Compound  Space group  Theory  Result
In3BP3As  P3m1  MACE-MPA-0 (machine-learned potential)  volume of the unit cell (Z = 1) 190.0 Å³
AgK2Rb3O2Te  P-4m2  r2SCAN  volume of the conventional unit cell 292.8 Å³; number of atoms in the cell 9
CaTiSiO5  C2/c  r2SCAN+U  volume of the unit cell 369.0 Å³; number of atoms in the cell 32
NaSb  Fd-3m  PBEsol  unit cell volume (Z = 8) 438.1 Å³; volume per atom 27.38 Å³